First-principles data

We ran LAK on Zr2RuN3 (P-3m1) (on the lattice of Zr2NbN3) and found that its electronic density of states near the Fermi level (within about 0.2 eV) is 0.307 states/eV per atom.

When TiPt2S2Se4 (P3m1) is calculated with HSE06+D3(BJ), the electronic density of states near the Fermi level (within about 0.2 eV) is 0.155 states/eV per atom, the arithmetic mean of the Voigt and Reuss shear moduli is 39.04 GPa, the VRH-averaged elastic modulus E is 95.82 GPa, the elastic constant C<sub>11</sub> is 179.3 GPa, the elastic constant C<sub>12</sub> is 54.76 GPa and the elastic constant C<sub>13</sub> is 30.89 GPa.

When tetragonal Mn1 Ti4 (I4/m) (in the Ti<sub>4</sub>Mo lattice) is calculated with TASK, the electronic density of states near the Fermi level (within about 0.2 eV) is 1.269 states/eV per atom.

We ran mTASK on ScPdAuZn (F-43m) and found that its electronic density of states near the Fermi level (within about 0.2 eV) is 0.402 states/eV per atom and its average Fermi velocity is 8.285 10⁵ m/s.

When tetragonal Ga1 In2 Zr3 (P4/mmm) ([100] axis strained uniaxially by -1.5%) is calculated with GAM, the electronic density of states near the Fermi level (within about 0.2 eV) is 0.819 states/eV per atom, the total energy per atom referenced to zero strain is 2.644 meV atom⁻¹ and the uniaxial stress (+ tensile, − compressive) is -2.276 GPa.

When cubic BaO<sub>2</sub> (barium peroxide) (Fm-3m) is calculated with r2SCAN (remark: doubtful: a missing or small moment may come from starting with too little spin, or none), the electronic density of states near the Fermi level (within about 0.2 eV) is 3.035 states/eV per atom, the average Fermi velocity is 1.149 10⁵ m/s and the ΔE relative to I4/mmm is 1029 meV atom⁻¹.

When tetragonal Mg1 Sr5 (P4/mmm) is calculated with LDA, the electronic density of states near the Fermi level (within about 0.2 eV) is 1.356 states/eV per atom.

When trigonal S1 Te3 Ti1 V1 (P3m1) is calculated with optB86b-vdW, the electronic density of states near the Fermi level (within about 0.2 eV) is 0.659 states/eV per atom, the spin polarisation in the vicinity of the Fermi level is 50.52 % and the maximum spin magnetic moment on a single atom is 1.365 μ_B.

When hexagonal Cu1 In1 (P6<sub>3</sub>/mmc) (under 20 GPa) is calculated with r²SCAN+SOC, the electronic density of states near the Fermi level (within about 0.2 eV) is 0.386 states/eV per atom and the average Fermi velocity is 11.11 10⁵ m/s.

We ran BEEF-vdW on a (10-10)-oriented slab of Ir3 Mg2 Sb1 (~8 Å thick, indexed on the ordered crystal's axes, outermost Mg replaced by In) and found that its electronic density of states near the Fermi level (within about 0.2 eV) is 0.379 states/eV per atom.

When tetragonal Ga1 Hf1 Ta1 (P4/nmm) is calculated with HSE06, the electronic density of states near the Fermi level (within about 0.2 eV) is 0.544 states/eV per atom.

We ran PBEsol on orthorhombic Cu1 In1 O1 (Cmme) (under 5 GPa) and found that its electronic density of states near the Fermi level (within about 0.2 eV) is 0.134 states/eV per atom.

We ran GAM on trigonal Au2 Ni7 (P-31m) and found that its electronic density of states near the Fermi level (within about 0.2 eV) is 1.923 states/eV per atom, its spin polarisation in the vicinity of the Fermi level is -83.29 % and its maximum spin magnetic moment on a single atom is 0.737 μ_B.

When tetragonal Co2 Mo1 Ti1 (I4/mmm) (under 10 GPa) is calculated with r2SCAN, the electronic density of states near the Fermi level (within about 0.2 eV) is 1.033 states/eV per atom and the average Fermi velocity is 3.548 10⁵ m/s.

As measured, FePd3 (Cu3Au type, Pm-3m) at ambient pressure has an ordered moment of 2.73 μB (for Fe, 300 K, neutron diffraction and magnetization). We ran HSEsol on L12 FePd<sub>3</sub> (under 7.5 GPa) and found that its electronic density of states near the Fermi level (within about 0.2 eV) is 0.309 states/eV per atom, its spin polarisation in the vicinity of the Fermi level is -51.23 % and its maximum spin magnetic moment on a single atom is 3.787 μ_B.

We ran HSE06 on cubic Ni2 Sb1 Zn1 (Fm-3m) and found that its electronic density of states near the Fermi level (within about 0.2 eV) is 0.274 states/eV per atom and its average Fermi velocity is 9.203 10⁵ m/s.

We ran PBEsol on a (10-10)-oriented trigonal Al1 Cu6 Y2 surface (P-3m1) (13.9 Å thick film) (remark: doubtful) and found that its electronic density of states near the Fermi level (within about 0.2 eV) is 0.597 states/eV per atom.

When cubic Au7 Si1 (Fm-3m) is calculated with rSCAN, the electronic density of states near the Fermi level (within about 0.2 eV) is 0.265 states/eV per atom.

We ran r2SCAN on orthorhombic Pt1 Rh3 V2 (Cmmm) (sheared by +1.5% between the [010] and [001] axes) and found that its electronic density of states near the Fermi level (within about 0.2 eV) is 0.923 states/eV per atom, its total energy per atom referenced to zero strain is 1.276 meV atom⁻¹ and its shear stress is 1.987 GPa.

When Ta2VN3 (Amm2) is calculated with HSE06, the electronic density of states near the Fermi level (within about 0.2 eV) is 0.043 states/eV per atom.

When NaCl-type scandium monosulfide is calculated with M06-SX, the electronic density of states near the Fermi level (within about 0.2 eV) is 0.379 states/eV per atom and the average Fermi velocity is 10.55 10⁵ m/s.

When monoclinic Au2 Co1 Pd1 Sn4 (C2/m) (biaxially strained by -2.4% in the (100) plane) is calculated with PBEsol, the electronic density of states near the Fermi level (within about 0.2 eV) is 0.538 states/eV per atom, the total energy per atom referenced to zero strain is 13.03 meV atom⁻¹ and the ⟨σ<sub>∥</sub>⟩ (tension positive) is -4.064 GPa.

When orthorhombic C1 Ge1 Pb1 (Ima2) (under 9 GPa) is calculated with r2SCAN, the electronic density of states near the Fermi level (within about 0.2 eV) is 0.336 states/eV per atom.

When Cu5Sn4 (I4/mmm) (on the lattice of Cu5Al4) is calculated with r2SCAN, the electronic density of states near the Fermi level (within about 0.2 eV) is 0.292 states/eV per atom.